Computed values

compound & symmetry & method & remark & highest Γ-point phonon frequency [cm^-1] \\
\hline
Hf2Mo2C3N & Pmmm & PBEsol & without LO-TO splitting & 766 \\
Zr7Cr & Cmmm, #65 & PBEsol & without LO-TO splitting & 207 \\